Simulation summary

Formula & Space group & Method & Remark & Result \\
\hline
Bi$_3$O$_4$I & P4/mmm & OFR2 & - & unit cell volume (Z = 1) 150.9 Å³ \\
BaHfS4 & C2/c & PBEsol & - & unit cell volume (Z = 4) 693.2 Å³ \\
TiSnSi$_2$Se$_6$ & R3 & r2SCANh & - & unit cell volume (hexagonal axes) 777.3 Å³; number of atoms in the cell 30 \\
Pb$_2$Zn$_2$SeTe$_3$ & P3m1 & r2SCAN+rVV10 & - & unit cell volume 284.9 Å³; number of atoms in the cell 8 \\
Mg3ZnO4 & P3m1 & LDA & - & unit cell volume 93.17 Å³; number of formula units Z 1 \\
WNF & P2$_1$/c & r2SCAN+rVV10 & - & unit cell volume (Z = 12) 448.2 Å³ \\
MgSc$_5$Cu$_6$ & Immm & PET-OMat-S (machine-learned potential) & - & unit cell volume (24 atoms) 407.1 Å³ \\
EuGa2Se4 & Cccm & r2SCAN+rVV10 & - & unit cell volume 723.8 Å³; number of atoms in the cell 28 \\
Ge$_4$SSe$_3$ & P4/mmm & r2SCAN & - & unit cell volume 172.3 Å³; number of atoms in the cell 8 \\
Ba$_2$Hg$_2$PBiO & Cm & PBEsol & doubtful: the cells may differ in a second way, such as a distortion that only some of them made, so their differences needn't come from the stated change & unit cell volume (14 atoms) 401.8 Å³ \\
AgAsO$_2$ & C2 & PW91 & - & unit cell volume 279.7 Å³; number of formula units Z 4 \\
CsAuClF2 & C2/m & PET-MAD-S 1.6 (machine-learned potential) & - & unit cell volume (20 atoms) 539.1 Å³ \\
Y$_4$PdAl$_3$ & Pmm2 & BEEF-vdW & - & unit cell volume (8 atoms) 193.4 Å³ \\
Fe$_2$NiZnN & P4/mmm & r2SCAN+rVV10 & - & unit cell volume 53.54 Å³; number of atoms in the cell 5 \\
BAl$_2$N$_3$ & Cc & PBEsol & - & unit cell volume 210.9 Å³; number of atoms in the cell 24; volume per atom 8.786 Å³ \\
CaEu3V4O12 & Pm & r2SCAN+U & - & unit cell volume 225.6 Å³; number of formula units Z 1; volume per atom 11.28 Å³ \\
MgTaRuCu & P4$_2$/mmc & PBEsol & - & unit cell volume (8 atoms) 119.0 Å³ \\
ilmenite cadmium metastannate & R-3 & HSE06+D3 & - & unit cell volume (hexagonal axes, 30 atoms) 380.4 Å³ \\
Be$_3$PBi & Pmm2 & PBE & - & unit cell volume (Z = 1) 82.35 Å³ \\
MgZr$_3$N & Pm-3m & LAK & - & unit cell volume 95.16 Å³; number of formula units Z 1 \\
Sc$_3$RuCoAl$_2$Ga$_2$ & Pm & MACE-MPA-0 (machine-learned potential) & - & unit cell volume (9 atoms) 149.2 Å³ \\
NaCd(CO$_3$)$_2$ & C2/c & r2SCAN & - & unit cell volume 488.8 Å³; number of formula units Z 4 \\
TiH (titanium monohydride) & Fm-3m & r2SCAN & - & unit cell volume (8 atoms) 72.72 Å³; volume per atom 9.090 Å³ \\
LiAgCSe$_3$ & Cc & PBEsol & - & unit cell volume (24 atoms) 494.4 Å³ \\
Sc$_3$Co$_4$As$_4$ & Immm & r2SCAN & - & unit cell volume 321.9 Å³; number of atoms in the cell 22 \\
PaNiSi & P-6m2 & r2SCAN & - & unit cell volume 52.74 Å³; number of formula units Z 1 \\
Cd3HgSe4 & Pm & PET-OMAD-S+D3(BJ) (machine-learned potential) & - & unit cell volume 219.2 Å³; number of atoms in the cell 8 \\
Zn5Se4Te & I-4m2 & PBE & - & unit cell volume 492.9 Å³; number of formula units Z 2; volume per atom 24.65 Å³ \\
NiMnSb2O8 & Cmmm & SevenNet-0 (machine-learned potential) & - & unit cell volume 270.5 Å³; number of formula units Z 2 \\
Ta$_2$NbVO$_{10}$ & P-4m2 & r2SCAN & - & unit cell volume (14 atoms) 191.4 Å³; volume per atom 13.67 Å³ \\
Pt3Al5 & C2/m & PET-OMat-S (machine-learned potential) & - & unit cell volume (16 atoms) 246.2 Å³; volume per atom 15.39 Å³ \\
In$_4$P$_3$As & R3m & PBEsol & - & unit cell volume (hexagonal axes) 625.5 Å³; number of atoms in the cell 24 \\